First-principles data

r²SCAN gives monoclinic CeGaSe2 (space group P2_1/m) a hole mass (at 8° from c) of 19 m_e and a hole mass (at 8° from the normal to the bc plane) of 49 m_e.

r²SCAN gives orthorhombic Cs3LiP2O7 (space group C222_1) a hole mass (along a) of 11 m_e, a hole mass (along c) of 11 m_e and a hole mass (along b) of 16 m_e.

r²SCAN gives Rb4As2O7 (space group C2) a hole mass (along [10−1]) of 9.0 m_e, a hole mass (along b) of 16 m_e and a hole mass (at 21° from [101]) of 48 m_e.

r2SCAN+rVV10 gives triclinic AsTeS2 (space group P1) a hole mass (at 6° from b) of 0.27 m_e, a hole mass (at 17° from the normal to the bc plane) of 1.7 m_e and a hole mass (at 17° from c) of 4.8 m_e.